First-principles data

Task: estimate the r²SCAN+rVV10 result for PS (P2₁/c).
Answer: mean Bader basin volume V_Bader of P 20.1 Å3 and mean Bader basin volume V_Bader of S 27.9 Å3

Task: estimate the r2SCAN result for ZrTi₃Cu₂ (P4mm).
Answer: mean Bader basin volume V_Bader of Zr 19.2 Å3 and mean Bader basin volume V_Bader of Cu 18.6 Å3

Task: estimate the r²SCAN+U result for MnSnF4 (P-1).
Answer: average Bader charge of Mn 1.66 e, average Bader charge of Sn 1.62 e and average Bader charge of F -0.82 e

Task: estimate the PBEsol + SOC result for ε-Ag3Sn (Pmmn).
Answer: ħω_p 6.5 eV, square root of the mean-square Fermi velocity 1.05 ×10⁶ m/s, ω_log 9.5 meV, ħω̄_2 11 meV, Eliashberg function moment 2∫ω α²F(ω) dω 39 meV² and phonon energy at 50% of the integrated e-ph coupling strength λ 9.6 meV

Task: estimate the HSE06 + SOC result for conduction electrons in Sr₃Sc₂TeO₉ (P3̄m1).
Answer: maximum power factor divided by relaxation time at 300 K with a Seebeck coefficient magnitude of at least 100 μV/K 3.4 ×10¹⁰ W/(m K² s)

Q: What does r²SCAN+rVV10 give for Y₂Sb (I4/mmm)?
A: The Y 4d projected DOS at the Fermi level (states/eV per Y atom) is 1.07, the Sb 5s projected DOS at the Fermi level (states/eV per Sb atom) is 0.010 and the Sb 5p projected DOS at the Fermi level (states/eV per Sb atom) is 0.080.

Task: estimate the HSE06 result for a neutral S vacancy (V(S)) (site 2 of 3) in K₂Sn₂S₅ (C2/c) (36-site supercell, all Δμ = 0 relative to the elemental phases).
Answer: defect formation enthalpy ΔH_f 1.09 eV

Q: What does HSE06 give for NbRu₅Ge₄ (P4/mmm)?
A: The average volume per atom is 13.8 A^3/atom.